Calculated properties

## GaN (11-20) (P63mc)/Ca3Ti2O7 (100) (Cmc21) stack
r²SCAN+rVV10 results
work of separation: 2.39 J/m²
shortest distance across: 2.00 Å
interface dipole: 3.47 eV

## TiN (001)/TaN-terminated tungsten carbide-structured TaN (10−11) interface
r²SCAN+rVV10 results
work of separation: 2.21 J/m²
work of adhesion (at most twice the metal's surface energy): 2.21 J/m²
contact angle: 76.0 degrees
spacing: 2.18 Å

## Fm-3m HoAs(100) on C2/m Nb2Se(001)
r²SCAN+rVV10 results
work of separation: 0.96 J/m²
shortest distance across: 2.86 Å
contact potential: 0.35 eV

## Al3Sc (111)/LiF (110) interface
r²SCAN+rVV10 results
remark: this method failed a lab check: a work of adhesion's change between two substrates
work of separation: 0.58 J/m²
work of adhesion (at most twice the metal's surface energy): 0.58 J/m²
contact angle: 128 degrees

## BaAg5 (0001) (P6/mmm)/Ga2AsP (100) (P-4m2) [zincblende (110)] stack
r²SCAN+rVV10 results
remark: this method failed a lab check: work of separation
work of separation: 1.25 J/m²

## Pm-3m LaB6(111) on P-3m1 CaMg2As2(0001)
r²SCAN+rVV10 results
remark: this method failed a lab check: work of separation
work of separation: 0.80 J/m²

## Ca2Si (001) (Pnma)/CdCN2 (01-12) (R-3m) stack
r²SCAN+rVV10 results
work of separation: 1.24 J/m²
shortest distance across: 2.33 Å
interface dipole: -0.91 eV

## OsSb2 (110) (Pnnm)/AlInP2 (112) (P-4m2) [zincblende (110)] stack
r²SCAN+rVV10 results
work of separation: 1.19 J/m²
shortest distance across: 2.50 Å
interface dipole: -0.49 eV

## P63/mmc Ho(10-10) on Amm2 BaTiO3(100)
r²SCAN+rVV10 results
remark: this method failed a lab check: work of separation
work of separation: 3.14 J/m²

## P-6m2 TaN(10-10) on Pm-3m LaMg(100)
r²SCAN+rVV10 results
work of separation: 2.43 J/m²
shortest distance across: 2.33 Å
contact potential: 2.90 eV

## BaSrTi2O6 (100) (I4mm) [perovskite (110)]/BaMgF4 (010) (Cmc21) stack
r²SCAN+rVV10 results
work of separation: 0.817 J/m²
shortest distance across: 2.55 Å
interface dipole: 0.140 eV

## LaAsTe (001) (Pnma)/AlGaAs2 (001) (P-4m2) [zincblende (100)] stack
r²SCAN+rVV10 results
work of separation: 0.91 J/m²
shortest distance across: 2.69 Å
interface dipole: -0.48 eV

## HfZrO4 (001) (P-1) [baddeleyite (001)]/Bi4Ge3O12 (100) (I-43d) stack
r²SCAN+rVV10 results
work of separation: 1.42 J/m²
shortest distance across: 1.75 Å
interface dipole: -0.309 eV

## TiN (100) (Fm-3m)/NaN3 (11-20) (R-3m) stack
r²SCAN+rVV10 results
remark: this method failed a lab check: work of separation
work of separation: 0.568 J/m²

## MoO2 (010) (P21/c)/K2Te (111) (Fm-3m) stack
r²SCAN+rVV10 results
remark: this method failed a lab check: work of separation
work of separation: 0.640 J/m²

## MoP2 (010) (Cmc21)/Ru (10-11) (P63/mmc) stack, fit 3
r²SCAN+rVV10 results
work of separation: 3.87 J/m²
shortest distance across: 2.23 Å
contact potential: -0.0561 eV

## MoO2 (100) (P42/mnm)/Ti5Si3 (0001) (P63/mcm) stack
r²SCAN+rVV10 results
work of separation: 3.51 J/m²
shortest distance across: 1.90 Å
contact potential: 2.53 eV

## HgF2 (110) (Fm-3m)/CuInSe2 (110) (I-42d) stack
r²SCAN+rVV10 results
work of separation: 1.46 J/m²
shortest distance across: 2.00 Å

## R3c BiFeO3(11-20) on Pnma Sb2S3(100)
r²SCAN+rVV10 results
work of separation: 0.537 J/m²
shortest distance across: 2.05 Å
interface dipole: 0.124 eV

## AuSn (10-11) (P63/mmc)/RbCaF3 (100) (Pm-3m) stack
r²SCAN+rVV10 results
remark: this method failed a lab check: work of separation
work of separation: 0.45 J/m²

## In (001) (I4/mmm)/CdZnTe2 (100) (P-4m2) [zincblende (110)] stack
r²SCAN+rVV10 results
remark: this method failed a lab check: work of separation
work of separation: 0.453 J/m²

## Fm-3m SnTe(110) on I-42d CuGaS2(110)
r²SCAN+rVV10 results
work of separation: 0.492 J/m²
shortest distance across: 2.67 Å
interface dipole: -0.623 eV

## Pm-3m VRh3(100) on I-42d CuInTe2(001)
r²SCAN+rVV10 results
remark: this method failed a lab check: work of separation
work of separation: 2.82 J/m²

## La2O3 (0001) (P-3m1)/SrIn2O4 (100) (Pnma) stack, fit 2
r²SCAN+rVV10 results
work of separation: 1.55 J/m²
shortest distance across: 2.07 Å
interface dipole: -0.517 eV

## ZnSnP2 (110) (I-42d)/InGaAs2 (112) (P-4m2) [zincblende (110)] stack, fit 2
r²SCAN+rVV10 results
work of separation: 1.65 J/m²
shortest distance across: 2.38 Å
interface dipole: 0.19 eV

## CaCN2 (01-12) (R-3m)/SrTiO3 (100) (Pm-3m) stack
r²SCAN+rVV10 results
work of separation: 1.11 J/m²
shortest distance across: 2.22 Å
interface dipole: -1.00 eV

## MoSi2 (001) (I4/mmm)/K2PtCl4 (111) (P4/mmm) stack
r²SCAN+rVV10 results
remark: this method failed a lab check: work of separation
work of separation: 0.67 J/m²

## Cu2CdGeS4 (110) (Pmn21)/ZnGeN2 (100) (Pna21) stack
r²SCAN+rVV10 results
work of separation: 1.10 J/m²
shortest distance across: 1.72 Å
interface dipole: -0.605 eV

## Os (0001)/KCl (001) interface
r²SCAN+rVV10 results
remark: this method failed a lab check: a work of adhesion's change between two substrates
work of separation: 0.43 J/m²
work of adhesion (at most twice the metal's surface energy): 0.43 J/m²
contact angle: 152 degrees

## Pnma MoO3(100) on I-42d CuAlTe2(001)
r²SCAN+rVV10 results
work of separation: 0.13 J/m²
shortest distance across: 3.13 Å
interface dipole: 1.45 eV

## Rb2PbCl6 (100) (Fm-3m)/Si2N2O (110) (Cmc21) stack
r²SCAN+rVV10 results
work of separation: 0.588 J/m²
shortest distance across: 2.14 Å
interface dipole: -2.12 eV

## RbBr (100) (Fm-3m)/K3As (0001) (P63/mmc) stack
r²SCAN+rVV10 results
work of separation: 0.250 J/m²
shortest distance across: 3.14 Å
interface dipole: -0.0125 eV